Simulation summary

## trigonal Bi3 Ca9 N2 in P-3m1
r²SCAN+rVV10 results
bulk elastic modulus: 46 GPa

## ZnMnFe4O8 in F-43m
r²SCAN+U results
bulk elastic modulus: 178 GPa

## monoclinic Fe1 Ni1 P6 in C2/m
r2SCAN results
bulk elastic modulus: 150 GPa

## tetragonal Bi2 Br1 O4 Tb1 in P4/mmm
r2SCAN results
bulk elastic modulus: 75 GPa

## ludwigite-type Ni$_{2}$CrO$_{2}$(BO$_{3}$)
r²SCAN+U results
bulk elastic modulus: 199 GPa

## orthorhombic Co1 Mn1 O4 Ti1 in Imma
r²SCAN+U results
bulk elastic modulus: 162 GPa

## monoclinic Ge2 Mn1 O6 in C2/c
r²SCAN+U results
bulk elastic modulus: 113 GPa

## cubic Pd3 Ru1 Si8 in Pm-3m
PBEsol results
bulk elastic modulus: 156 GPa